DFT results

Formula  Symmetry  Method  Result
MoFe2 Laves phase  -  r2SCAN  unit-cell volume (Z = 4) 156.5 Å³
AgH4C2N3Te2  P2_1/c  rVV10  unit-cell volume (48 atoms) 765.3 Å³
EuCd2P2  P-3m1  r²SCAN0  unit-cell volume (5 atoms) 117.2 Å³
TlAu3NI  P3m1  PET-OMAD-S (machine-learned potential)  unit-cell volume 158.3 Å³; number of atoms in the cell 6